Computed values

Calculations on Ca2TiFeO6 (P4/mmm) with PET-OMat-S (machine-learned potential) yield a volume of the conventional unit cell (10 atoms) of 115.1 Å³.

Calculations on MgNb2O6 (P2_1/c) with DFT-r2SCAN yield a conventional cell volume (Z = 2) of 215.3 Å³.

Calculations on Al2BAs3 (P3m1) with PBEsol+D3 yield a cell volume of 117.3 Å³ and a number of atoms in the cell of 6.

With DFT-r2SCAN, we obtain for Ti3WN5 (Cmmm) a unit cell volume of 365.0 Å³, a number of atoms in the cell of 36 and a volume per atom of 10.14 Å³.